Calculated properties

Q: What does HSE06 give for antisite S on the Si sublattice (SSi) in Cu2SiS3 (space group Cmc21) (remark: further charges may be stable)?
A: The zero-phonon energy for hole capture at a centre of charge -2 is 1.40 eV, the Franck–Condon shift for hole capture at charge -2 is 0.30 eV, the average phonon energy for hole capture in charge state -2 is 25 meV, the ΔEb (classical, nonradiative hole capture, q = -2) is 1.00 eV, the PL peak position for radiative hole capture by the -2 charge state is 1.10 eV and the full width at half maximum of the emission band at 300 K for hole capture at charge -2 is 0.30 eV.